Calculated properties

CsK2AlF6 (cesium potassium aluminum fluoride) (P21/c)
functional: r2SCAN
mean atoms-in-molecules (AIM) charge on Cs: 0.93 e
mean atoms-in-molecules (AIM) charge on K: 0.90 e
mean atoms-in-molecules (AIM) charge on Al: 2.64 e
mean atoms-in-molecules (AIM) charge on F: -0.89 e

Sr-Ir-Cu-Ga compound Sr2Ir3CuGa4 (P-4m2), neutral H_i center, supercell size: 30 atoms
functional: r2SCAN
displacement d_max of the most displaced host atom: 0.125 angstrom

BaAlH5 (barium aluminum hydride) (Pna21), free carriers (electrons)
functional: r2SCAN + SOC
max. power factor/τ (T = 300 K): 26 ×10¹⁰ W/(m K² s)
max. power factor/τ (T = 600 K): 51 ×10¹⁰ W/(m K² s)
max. power factor/τ (T = 900 K): 63 ×10¹⁰ W/(m K² s)

alpha-AgGaO2 (R-3m)
functional: revPBE+D3
G_iso: 43.6 GPa
Young's modulus (isotropic average): 119 GPa
Poisson coefficient ν in the isotropic approximation: 0.362
elastic stiffness coefficient c11: 236 GPa
elastic stiffness coefficient c12: 80.8 GPa
elastic stiffness coefficient c13: 70.2 GPa

cristobalite-type BPO4, Be_B center
functional: r2SCAN with HSE06 band edges
remark: further charges may be stable
emission FWHM at 300 K for electron capture in charge state 0: 0.97 eV

Cd4Hf3SnO12 (cadmium hafnium tin oxide) (P-1)
functional: N12-SX
computed bandgap: 3.86 eV

Ca4SiAs (P4/mmm)
functional: r2SCAN
EFG V_zz (Ca): -1.04 ×10²¹ V/m²
η of the EFG at Ca: 0.74
magnitude of the Ca quadrupole coupling constant: 1.03 MHz
highest Ca NQR frequency: 0.208 MHz
EFG V_zz (Si): 0.48 ×10²¹ V/m²
η of the EFG at Si: 0.00

K2NiF4-type Sr2SnO4 (I4/mmm), v_Sr center
functional: r2SCAN with HSE06 band edges
double acceptor level (2−/1−) above E_v: 1.47 eV
double acceptor level (2−/1−) below E_c: 3.04 eV

Pm-3m Ti3InN(100)/F-43m AgI(100)
functional: r2SCAN+rVV10
remark: this method failed a lab check: work of separation
ideal work of separation (W_sep): 1.40 J/m^2

C7H6NNaO3S2 (P212121)
functional: HSE06
computed E_g^dir: 3.55 eV
computed fundamental gap including spin–orbit effects: 3.50 eV

Rb-Au compound Rb3Au7 (Cmmm), p-type transport
functional: HSE06 + SOC
Seebeck coefficient (1e+18 cm⁻³ doping, 600 K): -2 uV/K
Seebeck coefficient (1e+19 cm⁻³ doping, 600 K): -2 uV/K
Seebeck coefficient (1e+20 cm⁻³ doping, 600 K): -3 uV/K
Seebeck coefficient (1e+21 cm⁻³ doping, 600 K): -1 uV/K

Zn2ICl3 (Pmm2)
functional: r2SCAN+rVV10
ΔE_hull: 33 meV atom⁻¹
atomisation energy per atom: 2.66 eV atom⁻¹
crystal density: 3.82 g/cm3
formation energy E_f calculated with spin–orbit coupling (SOC): -1.198 eV atom⁻¹

Cs2SrCaCl6 (Fm-3m)
functional: PBEsol
remark: without LO-TO splitting
maximum zone-center phonon frequency (no LO-TO splitting): 270 cm^-1

Bi2O2S (Pnnm)
functional: r2SCAN
optical dielectric constant: 9.23
refractive index: 3.04
birefringence: 0.279
normal-incidence reflectivity from ε_∞: 0.255
α_e: 15.8 Å³ per formula unit
maximum polar-mode LO frequency ω_LO: 544 cm^-1

Cu2GaAlS4 (I-42m), at 600 K
functional: r2SCAN
κ_L,a: 4.2 W/(m·K)
κ_L along b: 4.2 W/(m·K)
c-axis lattice thermal conductivity: 3.4 W/(m·K)

Tl8SI3Cl3 (R-3m)
functional: r2SCAN+rVV10
EFG V_zz (S): -0.81 ×10²¹ V/m²
η of the EFG at S: 0.00
magnitude of the S quadrupole coupling constant: 1.36 MHz
highest S NQR frequency: 0.681 MHz
EFG V_zz (I): 10.1 ×10²¹ V/m²
η of the EFG at I: 0.32

Zr3ON (R-3)
functional: r2SCAN
incompressibility: 194 GPa

SnHPO4(011) slab (P21/c)
functional: r2SCAN+rVV10
valence band maximum below the vacuum level: 6.41 eV

Ag2In2Bi (P4/mbm)
functional: r2SCAN
n(Bi 6s) per atom summed over filled states: 1.9
mean energy of the filled bismuth 6s states measured from the Fermi level: -10.74 eV
n(Bi 6p) per atom summed over filled states: 3.1
mean energy of the filled bismuth 6p states measured from the Fermi level: -2.89 eV

Nb3Mo deposited on Al2O3
functional: r2SCAN
remark: a learned potential made the glass; this method failed a lab check: effective work function on HfO₂
metal gate effective work function: 3.83 eV

Ba2MgPt3Sb4 (barium magnesium platinum antimonide) (P-4m2)
functional: r2SCAN+rVV10
minimum Pt–Sb interatomic distance: 2.69 angstrom
minimum Mg–Sb interatomic distance: 2.82 angstrom
minimum Ba–Sb interatomic distance: 3.58 angstrom

ErFe4B (erbium iron boride) (P6/mmm)
functional: r2SCAN
EFG V_zz (B): -0.68 ×10²¹ V/m²
η of the EFG at B: 0.00
magnitude of the B quadrupole coupling constant: 0.664 MHz
highest B NQR frequency: 0.332 MHz

Sn4CdSe2Te3 (R3m), fixed Pb4CdSe2Te3 cell
functional: HSE06
⟨d_NN⟩: 2.970 angstrom
mean bond length between the Sn site and its 6 nearest neighbours: 3.176 angstrom

Fm-3m HfN(100) on F-43m CdTe(110)
functional: r2SCAN+rVV10
remark: this method failed a lab check: work of separation
ideal work of separation (W_sep): 1.12 J/m^2